DFT results

DFT (PBE) predicts that RuAgF₈ (C2, monoclinic) has a volume of 16.9 Å³/atom.
r2SCAN meta-GGA gives V₄C₃ (C2/c, monoclinic) a bulk elastic modulus of 229 GPa.